When Al$_{7}$Au$_{2}$Zr$_{3}$ in R$\bar{3}$m is calculated with DFT-r2SCAN, the ΔE$_{f}$ is -0.5 eV per atom. We ran HSE06 + SOC on electrons in LiBaPO4 in P31c and found that its thermoelectric power at 300 K and a carrier density of 1e+18 cm⁻³ is -418 μV/K, its thermoelectric power at 300 K and a carrier density of 1e+19 cm⁻³ is -226 μV/K and its thermoelectric power at 300 K and a carrier density of 1e+20 cm⁻³ is -76 μV/K. When CrTiP in P$\bar{6}$2m is calculated with DFT-r2SCAN (remark: metallic, and in good metals electrons carry most of the heat), the Pugh ratio (K/G) is 1.56, the longitudinal sound velocity v$_{L}$ is 8.20 km/s, the transverse sound velocity is 4.82 km/s, the v$_{m}$ is 5.34 km/s, the Debye temperature T$_{D}$ is 682 K and the theoretical minimum κ$_{L}$ is 1.8 W m⁻¹ K⁻¹. We ran r2SCAN+rVV10 on titanium (10$\bar{1}$0) [P6$_{3}$/mmc] on top of Ba$_{4}$As$_{2}$O (101) [I4/mmm], fit 4 and found that its minimum atom–atom distance between film and substrate is 1.83 Å and its interface dipole potential is 3.28 eV.